{"formula": "CsCNS", "sg": "Pnma", "xc": "r²SCAN", "conventional cell volume (16 atoms) [Å³]": 426.1, "volume per atom [Å³]": 26.63}
{"formula": "GeVO(PO4)", "sg": "P-1", "xc": "HSE", "conventional cell volume [Å³]": 203.0, "number of atoms in the cell": 16}
{"formula": "NbW2C2N", "sg": "Amm2", "xc": "PET-OMat-S (machine-learned potential)", "conventional cell volume (Z = 2) [Å³]": 129.5}
{"formula": "Ge2BiSc3Te8", "sg": "Pm", "xc": "r²SCAN", "conventional cell volume [Å³]": 475.6, "number of atoms in the cell": 14}
{"formula": "pyrite-type OsS2", "sg": "Pa-3", "xc": "OFR2", "conventional cell volume [Å³]": 178.3, "number of atoms in the cell": 12, "volume per atom [Å³]": 14.86}
{"formula": "Cr7Ge", "sg": "P4/mmm", "xc": "r²SCAN", "conventional cell volume (8 atoms) [Å³]": 104.5, "volume per atom [Å³]": 13.06}
{"formula": "VW2Pd12", "sg": "I4/m", "xc": "r²SCAN", "conventional cell volume [Å³]": 442.4, "number of formula units Z": 2}
{"formula": "Mn3Pt2PdNi6", "sg": "Pmm2", "xc": "GGA-PBEsol", "conventional cell volume (12 atoms) [Å³]": 144.9}
{"formula": "LiCa2AlH2", "sg": "P-4m2", "xc": "r²SCAN", "conventional cell volume [Å³]": 118.4, "number of atoms in the cell": 6}
{"formula": "ZrPt8", "sg": "I4/mmm", "xc": "GGA-PBEsol", "conventional cell volume (18 atoms) [Å³]": 277.8}
{"formula": "Cs2ScBiTe4", "sg": "P2/m", "xc": "GGA-PBEsol", "conventional cell volume [Å³]": 297.7, "number of formula units Z": 1}
{"formula": "KLaTi2O6", "sg": "Amm2", "xc": "GGA-PBE", "conventional cell volume (Z = 2) [Å³]": 246.1}
{"formula": "C15 TaCo2", "sg": "Fd-3m", "xc": "optB86b-vdW", "conventional cell volume [Å³]": 297.6, "number of formula units Z": 8}
{"formula": "Ti4Ge2SnPb", "sg": "P2/m", "xc": "r²SCAN", "conventional cell volume (Z = 1) [Å³]": 156.8}
{"formula": "Ti2ZrO6", "sg": "P-3m1", "xc": "MACE-MPA-0 (machine-learned potential)", "conventional cell volume [Å³]": 90.96, "number of atoms in the cell": 9}
{"formula": "BaNi3", "sg": "P6_3/mmc", "xc": "GGA-PBEsol", "conventional cell volume (8 atoms) [Å³]": 149.5, "volume per atom [Å³]": 18.68}
{"formula": "Ag8Hg7WSb8Se16", "sg": "P1", "xc": "r2SCAN+rVV10", "conventional cell volume (40 atoms) [Å³]": 1085, "volume per atom [Å³]": 27.13}
{"formula": "CuCd2GaTe4", "sg": "I-42m", "xc": "HSEsol", "conventional cell volume [Å³]": 482.7, "number of atoms in the cell": 16}
{"formula": "LaAlWO6", "sg": "P312", "xc": "PET-OMAD-S+D3(BJ) (machine-learned potential)", "conventional cell volume (9 atoms) [Å³]": 115.9}
{"formula": "zinc-blende GeC", "sg": "F-43m", "xc": "GGA-PBEsol", "conventional cell volume [Å³]": 95.14, "number of atoms in the cell": 8, "volume per atom [Å³]": 11.89}
{"formula": "GdAu2Li", "sg": "Fm-3m", "xc": "GGA-PBEsol", "conventional cell volume [Å³]": 316.9, "number of formula units Z": 4}
{"formula": "Al3BO6", "sg": "Pnma", "xc": "r²SCAN", "conventional cell volume [Å³]": 330.0, "number of formula units Z": 4}
{"formula": "Ti4ZnSiC2", "sg": "P-6m2", "xc": "r²SCAN", "conventional cell volume [Å³]": 106.2, "number of atoms in the cell": 8, "volume per atom [Å³]": 13.27}
{"formula": "NaGaS2", "sg": "I-42d", "xc": "r²SCAN", "conventional cell volume [Å³]": 363.4, "number of atoms in the cell": 16}